First-principles data

With DFT-r2SCAN, we obtain for the (1-10) surface of Zn3(HPO4)(SeO3)2·H2O [P-1] (ending in O over half a plane of O, half a plane of Se, H, half a plane of O, ZnSe, O and O) a surface energy γ of 0.45 J m-2.
With DFT-r2SCAN, we obtain for the (10-11) surface of Au2Sn3 [R-3c] (5.9 Å film) a surface energy γ of 0.42 J m-2.
With DFT-r2SCAN, we obtain for VWMoGe6 (100) [Fmm2] (d_slab = 7.0 Å) a surface energy γ of 1.66 J m-2.
With DFT-r2SCAN, we obtain for FePd5 (131) [Cmmm] a surface energy γ of 1.58 J m-2.
With DFT-PBEsol, we obtain for γ-TeO2 (100) [P212121] (d_slab = 10.7 Å) a surface energy γ of 0.56 J m-2.
Calculations on the (11-20) surface of TiCrAlC [P-6m2] (7.3 Å film) with r2SCAN+rVV10 (remark: doubtful) yield a surface energy γ of 2.49 J m-2.
Calculations on Ra12CaAu7 (4-1-32) [R-3] with DFT-r2SCAN yield a surface energy γ of 0.32 J m-2.
Calculations on LaZr2N3 (01-11) [P-3m1] with DFT-r2SCAN yield a surface energy γ of 1.58 J m-2.
With DFT-HSE06, we obtain for the (100) surface of Pd5Au2Sb [I4/mmm] (4.1 Å film) (remark: doubtful: it includes the strain energy of another functional's geometry) a surface energy γ of 1.22 J m-2.
Calculations on the (10-14) surface of Sn4GeTe4Se [R3m] with DFT-r2SCAN yield a surface energy γ of 0.25 J m-2.
Calculations on Y8Si11 (001) [Imm2] with DFT-r2SCAN yield a surface energy γ of 1.17 J m-2.
Calculations on the (100) surface of Mg2CdS3 [Fdd2] (ending in Mg2CdS3 over Mg2CdS3) with DFT-r2SCAN yield a surface energy γ of 0.61 J m-2.
Calculations on La2RhSe (11-20) [R-3m] (d_slab = 8.2 Å) with HSEsol+SOC (remark: doubtful: it includes the strain energy of another functional's geometry) yield a surface energy γ of 1.01 J m-2.
With DFT-PBEsol, we obtain for Hf6PdGa2 (10-10) [P-62m] (d_slab = 13.5 Å) a surface energy γ of 2.12 J m-2.
Calculations on Sr2AlSi2O6N (001) [P-421m] with DFT-r2SCAN yield a surface energy γ of 1.41 J m-2.
Calculations on the (102) surface of Sc2TaN3 [Pnma] with DFT-r2SCAN yield a surface energy γ of 1.77 J m-2.
With DFT-r2SCAN, we obtain for Y5MgCu4 (101) [P4/mmm] (terminated by a half layer of YMg, with Y beneath) a surface energy γ of 1.45 J m-2.
Calculations on the (100) surface of Ca3Mg2Ga [Cmmm] (8.0 Å film) with PET-OMat-S (machine-learned potential) yield a surface energy γ of 0.54 J m-2.
Calculations on the (001) surface of YbAu [Pnma] (ending in YbAu over YbAu) with DFT-r2SCAN yield a surface energy γ of 0.91 J m-2.
Calculations on pseudobrookite Fe2TiO5 (110) (terminated by 2 O, with O beneath) with r2SCAN+U yield a surface energy γ of 0.96 J m-2.
Calculations on monoclinic Gd2O3 (401) [C2/m] with DFT-r2SCAN yield a surface energy γ of 0.99 J m-2.
Calculations on BeMoN2 (0001) [R3m] with DFT-r2SCAN (remark: may be polar) yield a surface energy γ of 2.32 J m-2.
Calculations on IrCo2NiGa4 (11-20) [R-3m] (d_slab = 6.2 Å) with DFT-HSE06 (remark: doubtful: it includes the strain energy of another functional's geometry) yield a surface energy γ of 1.28 J m-2.
Calculations on the (30-32) surface of Ni2Si [P-62m] (no spin) with DFT-r2SCAN yield a surface energy γ of 2.06 J m-2.
With DFT-PBEsol, we obtain for Er2Ir6B (111) [Fm-3m] a surface energy γ of 2.49 J m-2.
Calculations on ZrW2MoN2 (110) [P4mm] (d_slab = 4.3 Å) with DFT-PBEsol yield a surface energy γ of 1.84 J m-2.
Calculations on TiNbC2 (10-14) [R-3m] with DFT-r2SCAN yield a surface energy γ of 1.61 J m-2.
Calculations on Ba2PdH4 (010) [Pnma] with r2SCAN+rVV10 yield a surface energy γ of 0.57 J m-2.
Calculations on the (11-20) surface of sudburyite (PdSb) [P63/mmc] with DFT-PBEsol yield a surface energy γ of 0.90 J m-2.
Calculations on Sr5Mo2N7 (010) [P-1] with r2SCAN+rVV10 yield a surface energy γ of 1.07 J m-2.
With DFT-r2SCAN, we obtain for Sc2MgGe2 (310) [P4/mbm] a surface energy γ of 1.32 J m-2.
Calculations on Bi2UO6 (011) [P21/c] with DFT-r2SCAN (remark: perhaps lowered by a distortion) yield a surface energy γ of 0.65 J m-2.